DFT results

Compound	Space group	Case	Functional	Result
C14H11ClN2O4S	P2_1	-	r2SCAN+rVV10 shifted to the HSE06 gap	threshold energy for direct absorption of 1 per micrometer 4.40 eV; calculated absorption onset relative to the band gap 0.02 eV; threshold energy for direct absorption of 10 per micrometer 4.73 eV; α_dir(589 nm) 0.00 per μm; limiting efficiency of a 0.5-micrometre-thick solar cell based on the direct absorption spectrum 0.0 %
BaMnNpO5	C2/c	-	r2SCAN+U	valence band edge splitting ΔEv between spin channels 1.19 eV; energy of the other spin channel's band edge above the conduction band minimum 0.57 eV
Al12Pd6Ba	R-3m	-	DFT-r2SCAN	volume per atom 17.4 Å^3/atom
Ba2Ta2O7	Imma	-	r2SCAN shifted to the HSE06 gap	long-wavelength refractive index 2.06; electronic part of the relative permittivity (εel) 4.23; n(589 nm) 2.11; long-wavelength birefringence 0.039; birefringence at a wavelength of 589 nm 0.044; νd 31
CrCsSe2	R-3m	-	DFT-r2SCAN	lattice parameter along the a axis 3.895 Å; c-axis length 24.13 Å
Ca2ZnAsP	Cmc21	-	DFT-r2SCAN	K/μ 1.57; P-wave velocity VP 5.23 km/s; shear wave velocity 3.07 km/s; average sound velocity 3.40 km/s; Debye temperature TD 358 K; κL,min 0.79 W m-1 K-1
beta-lead(II) tellurite	-	T/K = 300	DFT-r2SCAN	frequency at which the normalised accumulated lattice thermal conductivity reaches 50% 26 cm⁻¹; frequency at which the normalised accumulated lattice thermal conductivity reaches 90% 235 cm⁻¹
Ni4Ir3RuGe4	P3m1	using the RuCo3Ni4Ge4 cell parameters	DFT-PBEsol	near-Fermi-level density of states (DOS, window half-width ≈ 0.4 eV) 0.624 states/eV per atom
WRe4OsC3	Cmc21	-	DFT-r2SCAN	D_calc 18.39 g cm⁻³; decomposition energy ΔEd (compound minus competing phases) 79 meV per atom; cohesion energy 7.70 eV per atom; total density of states (TDOS) at EF 0.24 per eV per atom
Rb2LaAtO6	R-3m	-	DFT-r2SCAN	distance between the nearest astatine and oxygen atoms 1.99 Å; distance between the nearest lanthanum and oxygen atoms 2.29 Å; distance between the nearest rubidium and oxygen atoms 2.82 Å
BiAgBaSe3	P2_1/m	-	r2SCAN+rVV10	Ag root mean square displacement (1D RMSD) at 0 K 0.050 Å; Ba root mean square displacement (1D RMSD) at 0 K 0.042 Å; Bi root mean square displacement (1D RMSD) at 0 K 0.038 Å; Se root mean square displacement (1D RMSD) at 0 K 0.045 Å
Zn2Pd4Zr3	C2/m	-	DFT-r2SCAN	optical dielectric constant (real part, 633 nm) -2.2; imaginary part of the relative permittivity at 633 nm 16
Al2FeY	Cmcm	-	DFT-r2SCAN	4d-projected local density of states at the Fermi level per eV per yttrium atom 0.50; 3d-projected local density of states at the Fermi level per eV per iron atom 0.97; 3p-projected local density of states at the Fermi level per eV per aluminum atom 0.27
Na2CaCl4	Pbam	(010) surface	DFT-r2SCAN	surface IP 7.49 eV
TaInBaO5	C2/c	conduction-band electrons	HSE06 + spin-orbit coupling	thermopower S with 1e+18 carriers/cm³ at 300 K -399 uV/K; thermopower S with 1e+19 carriers/cm³ at 300 K -209 uV/K; thermopower S with 1e+20 carriers/cm³ at 300 K -67 uV/K
Sr2UO2N2	I4/mmm	-	DFT-r2SCAN	distance to the convex hull 30 meV per atom; cohesion energy 5.81 eV per atom; D_calc 6.77 g cm⁻³; spin-orbit-corrected formation energy per atom -2.370 eV per atom